Calculated properties

Within PBEsol, quasi-harmonic to first order, at constant pressure, with the electrons' part, if any, MoCoB (No. 62) is found to have a C_p at 300 K (PBEsol) of 61.2 J/(mol K). Au4Tl3 (No. 166) was studied in PBEsol, quasi-harmonic to first order, at constant pressure, where its C_p at 300 K (PBEsol) equals 180.6 J/(mol K). Within PBEsol, quasi-harmonic to first order, at constant pressure, with the electrons' part, if any, Li2BiSe2Br (No. 160) is found to have a C_p at 300 K (PBEsol) of 143.4 J/(mol K). Within PBEsol, quasi-harmonic to first order, at constant pressure, with the electrons' part, if any, Th2CN (No. 141) is found to have a C_p at 300 K (PBEsol) of 92.4 J/(mol K). Within PBEsol, quasi-harmonic to first order, at constant pressure, with the electrons' part, if any, NaNb3O6 (No. 71) is found to have a C_p at 300 K (PBEsol) of 197 J/(mol K). Within PBEsol, quasi-harmonic to first order, at constant pressure, with the electrons' part, if any, ScZr2C3 (No. 164) is found to have a C_p at 300 K (PBEsol) of 117.0 J/(mol K). BaPtSn3 (No. 107) was studied in PBEsol, quasi-harmonic to first order, at constant pressure, with the electrons' part, if any, where its C_p at 300 K (PBEsol) equals 125.5 J/(mol K). LaB2C4 (Cmmm) was studied in PBEsol, quasi-harmonic to first order, at constant pressure, with the electrons' part, if any, where its C_p at 300 K (PBEsol) equals 88.9 J/(mol K).